formula & space group & case & functional & remark & result \\
\hline
AuCuNi2Sn4 & P-3m1, trigonal & - & DFT-r2SCAN & - & electronic density of states near the Fermi level (within about 0.4 eV) 0.401 states/eV per atom \\
Cd6SSe6Sn2Te & Imm2, orthorhombic & - & DFT-PBEsol & - & electronic density of states near the Fermi level (within about 0.4 eV) 0.154 states/eV per atom \\
rock-salt CNb & Fm-3m, cubic & - & DFT (LDA) & - & electronic density of states near the Fermi level (within about 0.4 eV) 0.373 states/eV per atom \\
SrCa2Zn2 & I4/mmm & Ni substituting for Zn, 25% Ni & OFR2 & - & electronic density of states near the Fermi level (within about 0.4 eV) 0.863 states/eV per atom \\
As2Mn3SiTi3 & P-62m, hexagonal & Sb substituting for As, 1 in 6 & DFT-PBEsol & doubtful: the cells may be in different spin or electronic states, so their differences needn't come from the stated change & electronic density of states near the Fermi level (within about 0.4 eV) 0.663 states/eV per atom; spin polarisation of the electronic states near the Fermi level -0.73 %; total spin moment ms of the cell 2.742 Bohr magnetons; largest atomic spin magnetic moment 0.549 Bohr magnetons \\
Cr3Sn & Pm-3n, cubic & - & DFT (LDA) & - & electronic density of states near the Fermi level (within about 0.4 eV) 0.958 states/eV per atom \\
InO6Sc3Y2 & C2/m, monoclinic & - & r²SCAN+D3(BJ) & - & electronic density of states near the Fermi level (within about 0.4 eV) 0.315 states/eV per atom; mixing energy relative to YScO2 and InScO2 in the R-3m structure 23.65 meV atom⁻¹ \\
CaYPd4In2 & P-6m2 & Ba substituting for Ca, 1 in 4 & SOGGA & - & electronic density of states near the Fermi level (within about 0.4 eV) 0.509 states/eV per atom \\
YScAl2Ge2 & Pm & - & DFT-r2SCAN & - & electronic density of states near the Fermi level (within about 0.4 eV) 0.298 states/eV per atom; highest phonon frequency at q = 0 for the cell used in the calculation 335.4 cm^-1; mixing energy relative to ScAlGe and YAlGe in the Cmcm structure 17.60 meV atom⁻¹ \\
MnSiSn5V2 & C2, monoclinic & - & DFT-r2SCAN & doubtful & electronic density of states near the Fermi level (within about 0.4 eV) 0.484 states/eV per atom; spin polarisation of the electronic states near the Fermi level -17.92 %; largest atomic spin magnetic moment 3.473 Bohr magnetons \\
TaNiPt & C2/m & at 1.5 GPa & DFT-r2SCAN & doubtful: the average over energy may be far from the value at the Fermi level itself, and can even change the other way & electronic density of states near the Fermi level (within about 0.4 eV) 0.407 states/eV per atom \\
As2Hf6Pd & P31m, trigonal & Y substituting for Hf (4-fold site), 1 in 18 & r²SCAN+SOC & - & electronic density of states near the Fermi level (within about 0.4 eV) 0.571 states/eV per atom \\
C12H16Cl2AuN4O2 & P-1, triclinic & -1.6% biaxial strain in the (001) plane & HSE06+D3(BJ) & doubtful: the average over energy may be far from the value at the Fermi level itself, and can even change the other way & electronic density of states near the Fermi level (within about 0.4 eV) 0.065 states/eV per atom \\
MnRuVZn & F-43m, cubic & Mo substituting for Ru, 1 in 8 & DFT-r2SCAN & doubtful & electronic density of states near the Fermi level (within about 0.4 eV) 0.599 states/eV per atom; spin polarisation of the electronic states near the Fermi level -39.68 %; total spin moment ms of the cell 18.32 Bohr magnetons; largest atomic spin magnetic moment 3.481 Bohr magnetons \\
AlC3Nb4 MAX phase & - & Fe substituting for Al, 16.7% Fe & DFT-r2SCAN & - & electronic density of states near the Fermi level (within about 0.4 eV) 0.281 states/eV per atom; spin polarisation of the electronic states near the Fermi level -11.67 %; total spin moment ms of the cell 3.21 Bohr magnetons; largest atomic spin magnetic moment 3.180 Bohr magnetons \\
Hf4N8Nb3Ta & Pm, monoclinic & - & r²SCAN+SOC & - & electronic density of states near the Fermi level (within about 0.4 eV) 0.249 states/eV per atom \\
InNiSc2 & P4/mmm, tetragonal & neutral Sc interstitial, 32-atom cell & DFT-HSE06 & - & electronic density of states near the Fermi level (within about 0.4 eV) 0.450 states/eV per atom \\
O29W10 & P2/m, monoclinic & +2.4% shear strain between [001] and [010] & DFT-PBEsol & - & electronic density of states near the Fermi level (within about 0.4 eV) 0.117 states/eV per atom; shear stress 1.445 GPa \\
CrIr3 & Pm-3m & Ta substituting for Ir, 1 in 24 & DFT-r2SCAN & - & electronic density of states near the Fermi level (within about 0.4 eV) 0.708 states/eV per atom; spin polarisation of the electronic states near the Fermi level 30.78 %; total spin moment ms of the cell 12.52 Bohr magnetons; largest atomic spin magnetic moment 2.494 Bohr magnetons \\
Hf2IrAl3 & P63/mmc & - & r²SCAN-L & - & electronic density of states near the Fermi level (within about 0.4 eV) 0.794 states/eV per atom \\
Ge3Sc4Si5 & Cm, monoclinic & - & optB88-vdW & - & electronic density of states near the Fermi level (within about 0.4 eV) 0.421 states/eV per atom \\
Cu2Ir3 & R-3m, rhombohedral & Fe substituting for Ir (next to 6 Cu and 6 Ir), 1 in 21 & DFT-r2SCAN & - & electronic density of states near the Fermi level (within about 0.4 eV) 0.805 states/eV per atom; spin polarisation of the electronic states near the Fermi level -5.47 %; total spin moment ms of the cell 4.928 Bohr magnetons; largest atomic spin magnetic moment 3.182 Bohr magnetons \\
Al3Ga3N5P & Pmm2, orthorhombic & -0.5% uniaxial strain along [010] & DFT-r2SCAN & doubtful: the average over energy may be far from the value at the Fermi level itself, and can even change the other way & electronic density of states near the Fermi level (within about 0.4 eV) 0.031 states/eV per atom \\
YbCu2 & P63/mmc & neutral Cu-on-Yb antisite, 36-atom cell & DFT-PBEsol & doubtful: the average over energy may be far from the value at the Fermi level itself, and can even change the other way & electronic density of states near the Fermi level (within about 0.4 eV) 2.787 states/eV per atom \\